Calculated properties

HSE06 gives Nb2TiSiC4 (P3m1, trigonal) (+1.5% shear strain between [1-100] and [0001]) a calculated band gap of 0.00 eV.
r2SCAN+U shifted to the HSE06 gap gives Na2CuMnO4 (P2/m, monoclinic) a calculated onset above band gap of 0.06 eV, an onset of direct absorption at 10 per μm of 2.31 eV, a direct absorption at 589 nm of 3.9 per μm and an efficiency of an ideal solar cell 0.5 μm thick by direct absorption of 21.9 %.
r2SCAN+rVV10 gives I-42d SiO2(110) on P63mc ZnS(0001)A [4H polytype] a shortest distance across of 1.84 Å.
r²SCAN gives La2MoO6 (C2/c) an electronic permittivity of 4.37, an ionic permittivity of 14.6, a refractive index of 2.09, a birefringence of 0.072, a reflectance below the gap of 0.124 and an electronic polarisability of 16.8 Å³ per formula unit.
r²SCAN predicts that the (101) surface plane of HoRh2Ge2 (I4/mmm, tetragonal) (Ho-terminated, with Rh beneath) has a work function of 2.91 eV.
r²SCAN predicts that Zr2Zn (I4/mmm, tetragonal) has a rms displacement along one axis at 0 K (Zr) of 0.040 Å and a rms displacement along one axis at 0 K (Zn) of 0.049 Å.
PBEsol+DMFT gives SrPd4O8 (R-3m, rhombohedral) (-1.5% biaxial strain in the (0001) plane) a largest lasting moment of a d shell in the paramagnet of 1.523 μB and a largest instantaneous moment of a d shell of 1.643 μB.
r2SCAN+rVV10 with HSE06 band edges gives orthorhombic ZnCl2(010)/rhombohedral CdCl2(0001) a valence offset (film less substrate) of 0.353 eV and a conduction offset (film less substrate) of 1.06 eV.
r²SCAN gives La2Ni2Zn (Immm, orthorhombic) a states at the Fermi level of 0.77 per eV per atom.
r²SCAN predicts that U2W2C3 (C2/m, monoclinic) has a resistivity times mean free path along worst axis of 32.9 ×10⁻¹⁶ Ω m².
r2SCAN+rVV10 with HSE06 band edges gives rhombohedral BaSiF6(11-20)/rhombohedral Al2O3(0001) a valence offset (film less substrate) of -1.78 eV and a conduction offset (film less substrate) of 0.342 eV.
r²SCAN gives a La-for-Zr substitution next to a W-for-Hf substitution (LaZr–WHf) in ordered Hf0.5Zr0.5O2 (Pc, monoclinic) (an ordered alloy) (remark: some electrons of La_Zr–W_Hf(-4) may be the host's own; some electrons of La_Zr–W_Hf(-5) may be the host's own; La_Zr–W_Hf(-5) may not be converged) a transition level above valence band (-4/-5) of 4.64 eV.
r²SCAN predicts that SrZnTeO5 (C2/c, monoclinic) has a mean electron effective mass of 0.37 m_e.
r²SCAN gives the (101) surface plane of HoNiGe3 (Cmmm, orthorhombic) (no spin) a work function of 4.06 eV.
MACE-MPA-0 (machine-learned potential) gives CsKPdGe2 (P-6m2) (remark: without LO-TO splitting) a highest zone-center phonon frequency of 311 cm-1.
DD-RSH-CAM gives F on the O site (F_O) in Ba5V3O12F (P6_3/m, hexagonal) (site 12i at 0.09 0.35 0.58) a transition level above valence band (+1/0) of 3.97 eV and a transition level below conduction band (+1/0) of 3.95 eV.
r²SCAN gives neutral Mo on the Ta site (MoTa) (site 1 of 2) in Ta3Mo5 (Cmmm, orthorhombic) (32-atom cell, Mo-rich) a formation energy of -0.12 eV.
RPBE predicts that Sc4Sb3Te (Cmmm, orthorhombic) has an adsorption energy of N by RPBE of 0.37 eV.
HSE06 + SOC gives the MgxZn1−xO (x = 0.25)–ZnO heterointerface grown on Mg0.3125Zn0.6875O(0001) (remark: this method failed a lab check: barrier for holes) a hole barrier from the first layer into the second of -0.203 eV.
r²SCAN predicts that Ca3Ce2ThN6 (C2/m) has an electron mass (along b) of 10 m_e, an electron mass (at 4° from the normal to the ab plane) of 22 m_e and an electron mass (at 4° from a) of 34 m_e.
PBE0 gives Hg2Zn3S5 (R3m) (+2% uniaxial strain along [11-20], other dimensions held) a calculated smallest direct gap of 2.179 eV, an energy relative to the unstrained cell of 2.659 meV/atom and a uniaxial stress, positive in tension of 1.896 GPa.
HSEsol gives hexagonal HoMnO3 (P6_3cm, hexagonal) a formation energy of -2.99 eV/atom.
HSE06 + SOC predicts that electrons in the conduction band of AgTaO3 (R-3c, rhombohedral) has a Seebeck coefficient at 300 K (doping 1e+18 per cm³) of -588 μV/K, a Seebeck coefficient at 300 K (doping 1e+19 per cm³) of -392 μV/K, a Seebeck coefficient at 300 K (doping 1e+20 per cm³) of -207 μV/K and a Seebeck coefficient at 300 K (doping 1e+21 per cm³) of -68 μV/K.
r2SCAN+rVV10 gives C8H34Co4N4O18P6 (P-1, triclinic) a nearest neighbours (N–H) of 1.03 Å, a nearest neighbours (H–C) of 1.09 Å, a nearest neighbours (H–P) of 1.41 Å, a nearest neighbours (P–O) of 1.52 Å and a nearest neighbours (Co–O) of 1.93 Å.
r2SCAN with HSE06 band edges predicts that a N-for-O substitution (NO) in Ca3(PO4)2 (R-3m, rhombohedral) (site 18h at 0.16 0.84 0.57) (remark: further charges may be stable) has an emission width at 300 K (electron capture at charge 0) of 0.87 eV.
r2SCAN+rVV10 gives Ba4Rh2CuZn (P-6m2, hexagonal) an elastic constant (C11) of 53.0 GPa, an elastic constant (C12) of 29.4 GPa, an elastic constant (C13) of 6.7 GPa, an elastic constant (C33) of 27.0 GPa and an elastic constant (C44) of 0.9 GPa.
r²SCAN gives HfTi2SnC (P4/mmm, tetragonal) a nearest neighbours (Ti–C) of 2.11 Å, a nearest neighbours (Hf–C) of 2.28 Å and a nearest neighbours (Hf–Sn) of 2.98 Å.
GAM gives Hg3ZnSeTe3 (Pmm2, orthorhombic) (+2.4% biaxial strain in the (001) plane) a lowest optical phonon at the zone centre (negative if imaginary) of 21.29 cm⁻¹.
r²SCAN predicts that Gd2Te4SO14 (P-1, triclinic) has a shear modulus of 25.3 GPa, a Young's modulus of 64.8 GPa, a Poisson ratio of 0.28, a density of 5.79 g/cm³, a hydrostatic bulk modulus of 46.9 GPa and a universal anisotropy index of 1.6.
r2SCAN+rVV10 predicts that Cs2Gd6N2Te7 (C2/m, monoclinic) (at 600 K) has a lattice thermal conductivity of 0.56 W/(m K), an isotopically pure lattice thermal conductivity of 0.56 W/(m K), a lattice thermal conductivity in 100 nm grains of 0.50 W/(m K), a lattice thermal diffusivity of 0.46 mm²/s, an isochoric heat capacity of 1.23 MJ/(m³ K) and a heat capacity weighted anharmonic linewidth percent of frequency of 5.2.
r²SCAN gives Tl2CrPaS4 (P2/m, monoclinic) a states at the Fermi level of 0.27 per eV per atom.
r2SCAN+rVV10 predicts that SrCa2AsCl3 (P4/mmm, tetragonal) has an energy above hull of 41 meV/atom, a cohesive energy of 4.26 eV/atom and a density of 2.91 g/cm³.